Simulation summary

- lithium lead iodide in Pm3̄m: PET-OMAD-S (machine-learned potential) conventional cell volume (Z = 1) 239.5 Å³
- cesium hexachlorotantalate in R3̄: r2SCAN+rVV10 unit cell volume (hexagonal axes, 24 atoms) 677.3 Å³
- Mn₅O₆ in C2/m: r2SCAN+U unit-cell volume 251.0 Å³, number of formula units Z 2, volume per atom 11.41 Å³
- KAuTeSe₂ in C2/c: DFT (PBEsol) conventional cell volume (Z = 4) 574.6 Å³
- AuBe5-type HfNi₅: SevenNet-0 (machine-learned potential) volume of the conventional unit cell 296.4 Å³, number of atoms in the cell 24
- In2Ga2Bi2AsSb in C2: DFT (PBEsol) unit cell volume 501.6 Å³, number of formula units Z 2
- B19 TiAu in Pmma: HSE06 hybrid DFT unit cell volume 67.68 Å³, number of atoms in the cell 4
- CuAu₅Se₃ in Pnma: r2SCAN+rVV10 unit-cell volume (36 atoms) 767.2 Å³, volume per atom 21.31 Å³
- NiAgCu2 in R-3m: PET-OMat-S (machine-learned potential) unit cell volume (hexagonal axes, 12 atoms) 157.4 Å³
- TiCoGe in Pnma: r2SCAN meta-GGA cell volume V 164.4 Å³, number of atoms in the cell 12
- InNaO in P4/mmm: DFT (PBE) conventional cell volume 53.62 Å³, number of formula units Z 1
- Cu₄(SO₄)Te in P1: r2SCAN+rVV10 unit cell volume 136.5 Å³, number of formula units Z 1
- Ca2MnSnO6 in P21/c: r2SCAN+U conventional cell volume 227.0 Å³, number of atoms in the cell 20
- Ti₂GeO₆ in Pnnm: HSE06 hybrid DFT cell volume V (Z = 2) 179.6 Å³, volume per atom 9.980 Å³
- La₅Ge₃ in P6₃/mcm: r2SCAN meta-GGA volume of the conventional unit cell 491.4 Å³, number of formula units Z 2
- Pb₃SiGe₄ in P4̄3m: DFT (PBE) volume of the unit cell (8 atoms) 241.2 Å³
- Co₅Si₂ in R3̄m: r2SCAN meta-GGA volume of the unit cell (hexagonal axes, Z = 6) 444.8 Å³, volume per atom 10.59 Å³
- Si₂GeSn in R3̄m: r2SCAN meta-GGA conventional cell volume (hexagonal axes) 582.6 Å³, number of formula units Z 6
- TiMo2 in P63/mmc: rMS-RPBEl unit-cell volume (12 atoms) 201.9 Å³, volume per atom 16.82 Å³
- Hg₃HfCl₆ in P1̄: HSE06+D3 conventional cell volume (Z = 1) 262.5 Å³, volume per atom 26.25 Å³
- CaZn₃O₄ in Amm2: DFT (PBEsol) cell volume 216.9 Å³, number of atoms in the cell 16
- ScInF₆ in R3̄: PET-OMAD-S (machine-learned potential) unit cell volume (hexagonal axes) 389.4 Å³, number of atoms in the cell 24
- CsRb₂As in Fm3̄m: PBEsol+D3 volume of the conventional unit cell 584.7 Å³, number of atoms in the cell 16
- WCo₅ in P6̄2m: mBEEF unit-cell volume (Z = 1) 66.46 Å³